First-principles data

r²SCAN gives Sc₁₁Ru₄Sn₉ [Cmmm, no. 65] a volume of 20.6 Å^3/atom.

r²SCAN gives CaRhIrGe2 [I-4m2] an intraband plasma frequency of 4.37 eV, an rms band velocity at the Fermi level of 7.18 ×10⁵ m/s, a resistivity–mean free path product (ρλ) of 18.9 ×10⁻¹⁶ Ω m², a smallest principal plasma frequency of 3.84 eV, a ħω_p (max) of 5.28 eV and a resistivity–mean free path product along the best axis of 14.4 ×10⁻¹⁶ Ω m².

r²SCAN predicts that 4H-SiC (000-1) with a Gd overlayer has a γ_int of 0.72 J/m^2.

r2SCAN with HSE06 band edges predicts that the a-ZrO₂/crystalline NbTiC₂ interface, with 7 O/nm² at the interface (remark: a learned potential made the glass; doubtful) has a φBp of 3.984 eV.